Computed values

r²SCAN run on Ba3Rh4Ge4 in I-43m finished: Bader volume averaged over Ba sites = 25.3 Å3, Bader volume averaged over Rh sites = 20.7 Å3, Bader volume averaged over Ge sites = 21.4 Å3